Simulation summary

## Na2Ga2GeS6 (Fdd2, no. 43), using the r²SCAN-relaxed structure
LC-ωPBE results
calculated electronic band gap: 8.94 eV
experiment: band gap 3.1 eV (orthorhombic)

## Sr2PbTeSe2 (I4/mmm)
HSE06 hybrid DFT results
calculated electronic band gap: 1.66 eV

## Ac2HfN2S2 (I4/mmm, no. 139), under uniaxial strain of +3% in the [001] direction
DD-r²SCANH results
calculated electronic band gap: 2.11 eV

## Y3Pt2 (P-3m1, no. 164)
r2SCAN meta-GGA results
calculated electronic band gap: 0.00 eV
experiment: Y3Pt2 (R-3): band gap 0 eV (a metal, no gap)

## AgCu7, (100) film, about 7 Å thick, with Ti for the outermost Ag
HSE06 hybrid DFT results
calculated electronic band gap: 0.00 eV

## monticellite (CaMgSiO4) (Pnma)
an optimally tuned hybrid results
calculated electronic band gap: 8.35 eV

## CaBeSi2N4 (I-4, no. 82)
B3PW91 results
calculated electronic band gap: 4.79 eV

## Cs2PtSn12 (Fm-3, no. 202)
HSE06 hybrid DFT results
calculated electronic band gap: 1.19 eV